Simulation summary

According to DFT-LDA, rocksalt aluminum nitride has a unit-cell volume of 64.99 Å³, a number of atoms in the cell of 8 and a volume per atom of 8.123 Å³.
According to r2SCAN+rVV10, Hg2As3Cl (C2/c, monoclinic) has a volume of the unit cell of 592.6 Å³ and a number of atoms in the cell of 24.
At the r²SCAN level, Ta2V3Co (R-3m, rhombohedral) shows a cell volume V (hexagonal axes, 18 atoms) of 258.8 Å³.
According to PET-MAD-S 1.6 (machine-learned potential), Pd2Cu3In (P-62m, hexagonal) has a unit cell volume (Z = 1) of 86.42 Å³.
According to r2SCAN+rVV10, Cs2CuFeO4 (I-4, tetragonal) has a cell volume of 281.9 Å³ and a number of formula units Z of 2.
According to r2SCAN+D3(BJ), In3GaTe2S2 (P3m1, trigonal) has a unit cell volume (8 atoms) of 237.6 Å³.
At the HSE level, BaZnOS (Cmcm) shows a unit-cell volume (16 atoms) of 313.4 Å³.
According to r²SCAN, Zr3Ti (Pm-3m, cubic) has a unit cell volume of 88.08 Å³, a number of formula units Z of 1 and a volume per atom of 22.02 Å³.